Computed values

r2SCAN+rVV10 predicts that BiYO₂Br₂ (P4mm, #99) has a field gradient Vzz (O) of -3.78 ×10²¹ V/m², a field gradient's asymmetry (O) of 0.76, a quadrupole coupling size (O) of 2.34 MHz and a highest NQR line (O) of 0.644 MHz.
DFT-HSE06 predicts that MgGeP2 (I-42d) has a theoretical least direct gap of 2.11 eV. In experiments on MgGeP2 (sphalerite, F-43m), the band gap is 2.0 eV.